Computed values

| crystal | space group | functional | result |
|---|---|---|---|
| TaPd6Al | P4/mmm | EAM (force field) | cell volume V 123.6 Å³; number of formula units Z 1 |
| CaAl(HPO₄)(PO₄)·2H₂O | P2₁ | r²SCAN+rVV10 | cell volume V (38 atoms) 409.6 Å³; volume per atom 10.78 Å³ |
| Sr₂AgInP₂H₂ | P4̄m2 | DFT (r2SCAN) | cell volume V 156.0 Å³; number of formula units Z 1; volume per atom 19.50 Å³ |
| C2H6Cd | P21/c | HSE06+D3(BJ) | cell volume V (36 atoms) 375.0 Å³ |
| Ga₂AlN₃ | Cmc2₁ | hybrid DFT (HSE06) | cell volume V 264.7 Å³; number of atoms in the cell 24 |
| TlI-type thallium bromide | - | r²SCAN+rVV10 | cell volume V 261.5 Å³; number of atoms in the cell 8 |
| Hf₃Zr₃Ta₂O₆N₂S₈ | P1 | DFT (r2SCAN) | cell volume V 364.6 Å³; number of atoms in the cell 24 |
| Nb₂CrFeRu₂ | C2/m | PET-OMat-S (machine-learned potential) | cell volume V (12 atoms) 174.7 Å³; volume per atom 14.56 Å³ |
| Hf₆Ni₇Ga₁₆ | Fm3̄m | DFT-PBE | cell volume V 1757 Å³; number of atoms in the cell 116; volume per atom 15.15 Å³ |
| lanthanum ferrite | Imma | MACE-MPA-0 (machine-learned potential) | cell volume V (20 atoms) 251.8 Å³ |
| Y2Ag2Cd | I4/mmm | DFT-PBE | cell volume V 235.2 Å³; number of formula units Z 2 |
| Rb3ZnBr5 | Pnma | r²SCAN+rVV10 | cell volume V (36 atoms) 1231 Å³ |